| compound | space group | functional | remark | net moment [μB/formula unit] |
|---|---|---|---|---|
| calcium superoxide | I4$_1$/amd | r2SCAN+rVV10 | the magnetic order is undecided | 2.0 |